crystal, space group, functional, result
AlAuZr, F-43m, LDA, cell volume (Z = 4) 239.0 Å³
WTi₄C₅, C2/m, r2SCAN, unit-cell volume (20 atoms) 202.6 Å³; volume per atom 10.13 Å³
ZrBeSi, P63/mmc, WC, volume of the conventional unit cell 85.80 Å³; number of formula units Z 2
Al₃Ti₂, P4/m, r2SCAN, unit-cell volume 158.8 Å³; number of formula units Z 2; volume per atom 15.88 Å³